Computed values

When the point defect $\mathrm{v_{O}}$ in normal spinel dimagnesium titanate is calculated with r2SCAN with HSE06 band edges, the (1+/2+) CTL above the VBM is 2.43 eV, the (1+/2+) CTL below the CBM is 3.87 eV, the (0/1+) CTL above the VBM is 4.22 eV and the (0/1+) CTL below the CBM is 2.08 eV.

We ran r2SCAN with HSE06 band edges on Si on Al's site in La3MgAlS7 (space group P63) and found that its (1-/1+) CTL above the VBM is 3.15 eV and its (1-/1+) CTL below the CBM is 0.22 eV.

We ran r2SCAN with HSE06 band edges on the point defect $\mathrm{Ni_{Li}}$ in tetragonal Ag$_2$LiPS$_4$ (space group I-42m) (remark: further charges may be stable) and found that its (0/1+) CTL above the VBM is 0.71 eV, its (0/1+) CTL below the CBM is 2.06 eV, its (2-/0) CTL above the VBM is 2.43 eV, its (2-/0) CTL below the CBM is 0.33 eV, its (3-/2-) CTL above the VBM is 2.67 eV and its (3-/2-) CTL below the CBM is 0.10 eV.

We ran r2SCAN with HSE06 band edges on the point defect $\mathrm{H_{i}}$ in tetragonal BaZrN$_2$ (barium zirconium nitride) (space group P4/nmm) and found that its (1-/1+) CTL above the VBM is 1.93 eV and its (1-/1+) CTL below the CBM is 0.14 eV.